We ran r2SCAN+U on MgMo2O2(PO4)2 (space group P-1) and found that its shear modulus is 69.6 GPa, its Young's modulus is 172 GPa, its Poisson ratio is 0.24, its density is 4.05 g/cm³, its hydrostatic bulk modulus is 106 GPa and its universal anisotropy index is 1.1.
We ran r2SCAN on inverse Heusler Mn2NiGa (space group F-43m) and found that its interband ε2 (3 eV) is 19 and its interband ε2 (5 eV) is 9.9.
When CrCl3 (chromium trichloride) (space group C2/m) is calculated with rVV10, the formation energy is -1.34 eV per atom. In experiments on it, the formation enthalpy is -136.2 kcal/mol (violet form).
We ran the study of a defect (r2SCAN, against HSE06's band edges) on interstitial cobalt in monoclinic lanthanum tantalate and found that its defect's formation energy in mid-gap, under the growth that favours it is 0.85 eV and its mid-gap cost of interstitial Co from its element is 0.85 eV.
When Ta2NbC2 (space group C2/c) is calculated with r2SCAN, the elastic constant (C44) is 141 GPa, the elastic constant (C55) is 187 GPa, the elastic constant (C66) is 120 GPa, the elastic constant (C15) is -25.6 GPa, the elastic constant (C25) is -10.1 GPa and the elastic constant (C35) is 18.0 GPa.
We ran r2SCAN with HSE06 band edges on a substitutional silicon impurity at the gallium site in ordered Ga1.5Al0.5O3 (space group P-1) (site 2i at 0.11 0.18 0.7) and found that its transition level above valence band (+1/0) is 4.59 eV and its transition level below conduction band (+1/0) is 0.04 eV.
When a substitutional magnesium impurity at the indium site in ZnInGaO4 (indium gallium zinc oxide) (space group Cmcm) is calculated with r2SCAN with HSE06 band edges (remark: further charges may be stable), the zero phonon line (electron capture at charge 0) is 1.65 eV, the relaxation energy (electron capture at charge 0) is 1.00 eV, the mean phonon energy (electron capture at charge 0) is 49 meV, the lower bound on the Huang Rhys factor (electron capture at charge 0) is 20.4, the classical barrier to nonradiative capture (electron capture at charge 0) is 0.10 eV and the emission peak if radiative (electron capture at charge 0) is 0.65 eV.
When Ca4NBiTe (space group Cmcm) is calculated with r2SCAN, the density is 4.566 g/cm³, the mean distance to the nearest neighbour is 2.667 Å, the lattice constant a is 6.799 Å, the lattice constant b is 16.06 Å, the lattice constant c is 6.805 Å and the mean distance from the Bi site to its 9 nearest neighbours is 3.353 Å.